According to r²SCAN+rVV10, CdZnTe2 (P3m1) has a u_rms of Cd along c at 298 K of 0.138 angstrom, a root mean square atomic displacement (Cd, ⊥ c, 298 K) of 0.156 angstrom, a u_rms of Zn along c at 298 K of 0.134 angstrom, a root mean square atomic displacement (Zn, ⊥ c, 298 K) of 0.135 angstrom, a u_rms of Te along c at 298 K of 0.115 angstrom and a root mean square atomic displacement (Te, ⊥ c, 298 K) of 0.125 angstrom.
According to DFT (r2SCAN), Ca7IrN6 (Ibam, orthorhombic) has a u_rms(N) along a at 298 K of 0.083 angstrom, a b-axis RMS displacement of N at 298 K of 0.084 angstrom and a u_rms of N along c at 298 K of 0.095 angstrom.
According to DFT (r2SCAN), Na4GeO4 (P-1) has a u_rms(O) along a at 298 K of 0.101 angstrom, a b-axis RMS displacement of O at 298 K of 0.101 angstrom and a u_rms of O along c at 298 K of 0.103 angstrom.
According to DFT (r2SCAN), K2CdPb (Cmcm, orthorhombic) has a u_rms(Pb) along a at 298 K of 0.184 angstrom, a b-axis RMS displacement of Pb at 298 K of 0.143 angstrom and a u_rms of Pb along c at 298 K of 0.158 angstrom.
At the r²SCAN+rVV10 level, CuCrP2S6 (P21/c) shows a u_rms(Cu) along a at 298 K of 0.098 angstrom, a b-axis RMS displacement of Cu at 298 K of 0.097 angstrom, a u_rms of Cu along c at 298 K of 0.218 angstrom, a u_rms(Cr) along a at 298 K of 0.079 angstrom, a b-axis RMS displacement of Cr at 298 K of 0.079 angstrom and a u_rms of Cr along c at 298 K of 0.102 angstrom.
According to r²SCAN+U, CoCrO4 (Cmcm) has a u_rms(Co) along a at 298 K of 0.077 angstrom, a b-axis RMS displacement of Co at 298 K of 0.081 angstrom, a u_rms of Co along c at 298 K of 0.076 angstrom, a u_rms(Cr) along a at 298 K of 0.064 angstrom, a b-axis RMS displacement of Cr at 298 K of 0.070 angstrom and a u_rms of Cr along c at 298 K of 0.077 angstrom.
According to DFT (r2SCAN), BaBAsO5 (P3121) has a u_rms of Ba along c at 298 K of 0.081 angstrom, a root mean square atomic displacement (Ba, ⊥ c, 298 K) of 0.095 angstrom, a u_rms of B along c at 298 K of 0.071 angstrom, a root mean square atomic displacement (B, ⊥ c, 298 K) of 0.086 angstrom, a u_rms of As along c at 298 K of 0.069 angstrom and a root mean square atomic displacement (As, ⊥ c, 298 K) of 0.085 angstrom.
According to DFT (r2SCAN), Ca5N2Se2 (C2/m, monoclinic) has a u_rms(Se) along a at 298 K of 0.091 angstrom, a b-axis RMS displacement of Se at 298 K of 0.090 angstrom and a u_rms of Se along c at 298 K of 0.112 angstrom.
At the DFT (r2SCAN) level, BiB3O6 (Pca21) shows a u_rms(Bi) along a at 298 K of 0.077 angstrom, a b-axis RMS displacement of Bi at 298 K of 0.069 angstrom, a u_rms of Bi along c at 298 K of 0.076 angstrom, a u_rms(B) along a at 298 K of 0.060 angstrom, a b-axis RMS displacement of B at 298 K of 0.061 angstrom and a u_rms of B along c at 298 K of 0.059 angstrom.
According to DFT (r2SCAN), ordered TiGe0.5Si0.5 (P21/m, monoclinic) has a u_rms(Ti) along a at 298 K of 0.064 angstrom, a b-axis RMS displacement of Ti at 298 K of 0.067 angstrom, a u_rms of Ti along c at 298 K of 0.065 angstrom, a u_rms(Ge) along a at 298 K of 0.066 angstrom, a b-axis RMS displacement of Ge at 298 K of 0.062 angstrom and a u_rms of Ge along c at 298 K of 0.070 angstrom.
At the DFT (r2SCAN) level, Pb2OClF (Cmme, orthorhombic) shows a u_rms(Pb) along a at 298 K of 0.114 angstrom, a b-axis RMS displacement of Pb at 298 K of 0.109 angstrom, a u_rms of Pb along c at 298 K of 0.115 angstrom, a u_rms(O) along a at 298 K of 0.103 angstrom, a b-axis RMS displacement of O at 298 K of 0.116 angstrom and a u_rms of O along c at 298 K of 0.113 angstrom.
According to r²SCAN+rVV10, TlSb3F18 (P-3, trigonal) has a u_rms of Tl along c at 298 K of 0.097 angstrom, a root mean square atomic displacement (Tl, ⊥ c, 298 K) of 0.120 angstrom, a u_rms of Sb along c at 298 K of 0.112 angstrom, a root mean square atomic displacement (Sb, ⊥ c, 298 K) of 0.126 angstrom, a u_rms of F along c at 298 K of 0.152 angstrom and a root mean square atomic displacement (F, ⊥ c, 298 K) of 0.164 angstrom.
According to DFT (r2SCAN), Ba3Rh2HfO9 (P-3m1) has a u_rms of O along c at 298 K of 0.087 angstrom and a root mean square atomic displacement (O, ⊥ c, 298 K) of 0.090 angstrom.
At the r²SCAN+rVV10 level, Na2CdTeS (P3m1, trigonal) shows a u_rms of S along c at 298 K of 0.126 angstrom and a root mean square atomic displacement (S, ⊥ c, 298 K) of 0.122 angstrom.
According to DFT (r2SCAN), Ho2OSeF2 (P63/m, hexagonal) has a u_rms of Ho along c at 298 K of 0.064 angstrom, a root mean square atomic displacement (Ho, ⊥ c, 298 K) of 0.069 angstrom, a u_rms of O along c at 298 K of 0.072 angstrom, a root mean square atomic displacement (O, ⊥ c, 298 K) of 0.073 angstrom, a u_rms of Se along c at 298 K of 0.075 angstrom and a root mean square atomic displacement (Se, ⊥ c, 298 K) of 0.076 angstrom.
According to DFT (r2SCAN), RbZnBP2O8 (P-1, triclinic) has a u_rms(B) along a at 298 K of 0.086 angstrom, a b-axis RMS displacement of B at 298 K of 0.102 angstrom, a u_rms of B along c at 298 K of 0.093 angstrom, a u_rms(P) along a at 298 K of 0.088 angstrom, a b-axis RMS displacement of P at 298 K of 0.096 angstrom and a u_rms of P along c at 298 K of 0.086 angstrom.
At the DFT (r2SCAN) level, LiNd2OsO6 (P21/c) shows a u_rms(Os) along a at 298 K of 0.060 angstrom, a b-axis RMS displacement of Os at 298 K of 0.061 angstrom, a u_rms of Os along c at 298 K of 0.058 angstrom, a u_rms(O) along a at 298 K of 0.083 angstrom, a b-axis RMS displacement of O at 298 K of 0.083 angstrom and a u_rms of O along c at 298 K of 0.081 angstrom.
At the r²SCAN+rVV10 level, AgCd2InS4 (Cm) shows a u_rms(In) along a at 298 K of 0.128 angstrom, a b-axis RMS displacement of In at 298 K of 0.127 angstrom, a u_rms of In along c at 298 K of 0.147 angstrom, a u_rms(S) along a at 298 K of 0.145 angstrom, a b-axis RMS displacement of S at 298 K of 0.140 angstrom and a u_rms of S along c at 298 K of 0.145 angstrom.
According to r²SCAN+U, MnHf4(PO4)6 (R-3, rhombohedral) has a u_rms of Mn along c at 298 K of 0.075 angstrom, a root mean square atomic displacement (Mn, ⊥ c, 298 K) of 0.128 angstrom, a u_rms of Hf along c at 298 K of 0.066 angstrom, a root mean square atomic displacement (Hf, ⊥ c, 298 K) of 0.067 angstrom, a u_rms of P along c at 298 K of 0.080 angstrom and a root mean square atomic displacement (P, ⊥ c, 298 K) of 0.068 angstrom.
According to r²SCAN+rVV10, Ca4Bi2Te (I-42d) has a u_rms of Ca along c at 298 K of 0.116 angstrom, a root mean square atomic displacement (Ca, ⊥ c, 298 K) of 0.113 angstrom, a u_rms of Bi along c at 298 K of 0.099 angstrom, a root mean square atomic displacement (Bi, ⊥ c, 298 K) of 0.099 angstrom, a u_rms of Te along c at 298 K of 0.116 angstrom and a root mean square atomic displacement (Te, ⊥ c, 298 K) of 0.103 angstrom.
According to DFT (r2SCAN), GeSi2S6 (C2/c, monoclinic) has a u_rms(S) along a at 298 K of 0.119 angstrom, a b-axis RMS displacement of S at 298 K of 0.124 angstrom and a u_rms of S along c at 298 K of 0.116 angstrom.
At the DFT (r2SCAN) level, Ca3Al2N4 (C2/c) shows a u_rms(N) along a at 298 K of 0.072 angstrom, a b-axis RMS displacement of N at 298 K of 0.070 angstrom and a u_rms of N along c at 298 K of 0.078 angstrom.
According to r²SCAN+rVV10, RbCuCl3 (rubidium copper trichloride) (C2/c, monoclinic) has a u_rms(Rb) along a at 298 K of 0.165 angstrom, a b-axis RMS displacement of Rb at 298 K of 0.162 angstrom, a u_rms of Rb along c at 298 K of 0.209 angstrom, a u_rms(Cu) along a at 298 K of 0.139 angstrom, a b-axis RMS displacement of Cu at 298 K of 0.142 angstrom and a u_rms of Cu along c at 298 K of 0.143 angstrom.
At the DFT (r2SCAN) level, Y3Al2 (P42/mnm, tetragonal) shows a u_rms of Y along c at 298 K of 0.092 angstrom, a root mean square atomic displacement (Y, ⊥ c, 298 K) of 0.093 angstrom, a u_rms of Al along c at 298 K of 0.102 angstrom and a root mean square atomic displacement (Al, ⊥ c, 298 K) of 0.092 angstrom.
According to r²SCAN+U, Cu2ScCrO4 (P-3m1) has a u_rms of O along c at 298 K of 0.066 angstrom and a root mean square atomic displacement (O, ⊥ c, 298 K) of 0.076 angstrom.
At the DFT (r2SCAN) level, ordered Mg0.75Zn0.25O (R-3m, rhombohedral) shows a u_rms of Mg along c at 298 K of 0.065 angstrom, a root mean square atomic displacement (Mg, ⊥ c, 298 K) of 0.064 angstrom, a u_rms of Zn along c at 298 K of 0.068 angstrom, a root mean square atomic displacement (Zn, ⊥ c, 298 K) of 0.071 angstrom, a u_rms of O along c at 298 K of 0.065 angstrom and a root mean square atomic displacement (O, ⊥ c, 298 K) of 0.066 angstrom.
At the DFT (r2SCAN) level, TaRu7 (P-6m2) shows a u_rms of Ta along c at 298 K of 0.058 angstrom, a root mean square atomic displacement (Ta, ⊥ c, 298 K) of 0.053 angstrom, a u_rms of Ru along c at 298 K of 0.055 angstrom and a root mean square atomic displacement (Ru, ⊥ c, 298 K) of 0.053 angstrom.
At the r²SCAN+rVV10 level, Fr2Ag2ZrSe4 (C222, orthorhombic) shows a u_rms(Fr) along a at 298 K of 0.159 angstrom, a b-axis RMS displacement of Fr at 298 K of 0.158 angstrom, a u_rms of Fr along c at 298 K of 0.145 angstrom, a u_rms(Ag) along a at 298 K of 0.148 angstrom, a b-axis RMS displacement of Ag at 298 K of 0.166 angstrom and a u_rms of Ag along c at 298 K of 0.146 angstrom.
According to DFT (r2SCAN), Cu2MgIn2S5 (Cm, monoclinic) has a u_rms(Cu) along a at 298 K of 0.135 angstrom, a b-axis RMS displacement of Cu at 298 K of 0.131 angstrom, a u_rms of Cu along c at 298 K of 0.142 angstrom, a u_rms(Mg) along a at 298 K of 0.115 angstrom, a b-axis RMS displacement of Mg at 298 K of 0.115 angstrom and a u_rms of Mg along c at 298 K of 0.116 angstrom.
According to r²SCAN+rVV10, Sr2YAgSe4 (P2/m, monoclinic) has a u_rms(Y) along a at 298 K of 0.093 angstrom, a b-axis RMS displacement of Y at 298 K of 0.090 angstrom, a u_rms of Y along c at 298 K of 0.107 angstrom, a u_rms(Se) along a at 298 K of 0.099 angstrom, a b-axis RMS displacement of Se at 298 K of 0.102 angstrom and a u_rms of Se along c at 298 K of 0.099 angstrom.
At the DFT (r2SCAN) level, CaLaAgF6 (P3) shows a u_rms of F along c at 298 K of 0.107 angstrom and a root mean square atomic displacement (F, ⊥ c, 298 K) of 0.104 angstrom.
According to DFT (r2SCAN), PrCr2Si2C (P4/mmm, tetragonal) has a u_rms of C along c at 298 K of 0.075 angstrom and a root mean square atomic displacement (C, ⊥ c, 298 K) of 0.063 angstrom.